DFT results

Calculations on BaAgP (Cmcm) with r2SCAN+rVV10 yield a unit cell volume (Z = 4) of 325.8 Å³.
Calculations on Zr₂InSe₃ (P3̄m1) with GGA-PBE yield a unit cell volume (6 atoms) of 148.4 Å³.
With LAK, we obtain for hcp Re (P63/mmc) a unit cell volume (2 atoms) of 29.99 Å³ and a volume per atom of 14.99 Å³.
Calculations on β-Ge3N4 (P63/m) with CHGNet 0.3.0+D3(BJ) (machine-learned potential) yield a unit cell volume of 174.8 Å³, a number of atoms in the cell of 14 and a volume per atom of 12.49 Å³.
With vdW-DF-cx, we obtain for anglesite (PbSO₄) (Pnma) a unit cell volume of 316.1 Å³ and a number of atoms in the cell of 24.
With GGA-PBEsol, we obtain for YAlO₃ (R32) a unit cell volume (hexagonal axes) of 678.8 Å³ and a number of formula units Z of 12.
Calculations on cubic Ag₂O with r2SCAN+D3(BJ) yield a unit cell volume of 105.7 Å³, a number of formula units Z of 2 and a volume per atom of 17.62 Å³.
Calculations on Sc₃Ru₂Co (Cmmm) with GGA-PBEsol yield a unit cell volume (Z = 2) of 185.3 Å³.